First-principles data

When I₆PtRbTl (#216) is calculated with PW91 (remark: doubtful), the directionally averaged hole effective mass (harmonic mean) is 0.855 m0.
We ran GGA-PBEsol on NbRuPtAl (P4mm) and found that its lowest optical-branch frequency at the BZ center (negative for an imaginary mode) is 101.3 1/cm.
We ran GGA-PBEsol on KMgBi (P4/nmm) (remark: doubtful) and found that its directionally averaged hole effective mass (harmonic mean) is 0.145 m0.
When O₆Pb₂TaY (#38) (under uniaxial strain of +1.5% in the [010] direction) is calculated with GGA-PBE, the mean atomic volume is 16 Å3/atom.
We ran r2SCANh on ZnBe2MoN4 (I-4) and found that its theoretical min. direct gap is 3.22 eV and its ρ is 5.01 g cm⁻³.
When HgLiP (#216) is calculated with LDA, the lowest optical-branch frequency at the BZ center (negative for an imaginary mode) is 169.2 1/cm.
We ran r²SCAN on B₆CaMn₂ (#71) and found that its maximum atomic magnetic moment μ_max is 2.09 μ_B, its μ_0M_s is 0.00 T, its absolute DOS spin polarization at EF is 0.0 % and its E(lowest non-FM order) − E(FM) is -95.7 meV per magnetic atom.
When LiMn2CuAs2 (Ibam) is calculated with r²SCAN, the mean atomic volume is 17 Å3/atom.